Compound & Space group & Theory & Calculated direct band gap [eV] & Calculated energy gap including spin-orbit interaction [eV] & Calculated direct gap E$_g$,dir with spin-orbit coupling included [eV] \\
\hline
trigonal ordered CaI$_{1.5}$Br$_{0.5}$ & P$\bar{3}$m1 & DFT-HSE06 & 4.81 & 4.52 & 4.52 \\